Computed values

| Crystal | Space group | Theory | Antisite concentration at 1000 K from a DFT-scaled cluster expansion of a machine-learned potential [%] | Chemical ordering energy from a cluster expansion fitted to a machine-learning potential and rescaled to DFT [meV/atom] |
|---|---|---|---|---|
| NiBe | Pm-3m | PET-OMATPES scaled to r²SCAN, in a cluster expansion on structures that the potential relaxed and DFT didn't | 0.0 | 258 |